{"formula": "FeH2I5", "sg": "P21/m", "xc": "r2SCAN+U+rVV10", "net magnetic moment [μB per formula unit]": 0.00}
{"formula": "intermetallic BaLa4Y5", "sg": "P-3m1", "xc": "PBE", "net magnetic moment [μB per formula unit]": 0.00}
{"formula": "Cs7BaSiAs7S16", "sg": "P1", "xc": "r2SCAN+rVV10", "net magnetic moment [μB per formula unit]": 0.00}
{"formula": "K2Ca4Si8O21", "sg": "P-1", "xc": "r2SCAN", "net magnetic moment [μB per formula unit]": 0.00}